First-principles data

tetragonal Ti₂CeBaO₅ [P4/mmm, no. 123]
functional: r2SCAN+U
unit-cell volume: 121.0 Å³
number of formula units Z: 1
volume per atom: 13.45 Å³

orthorhombic Cu₃La₂ [Cmce, no. 64]
functional: r2SCAN
unit cell volume (Z = 4): 418.4 Å³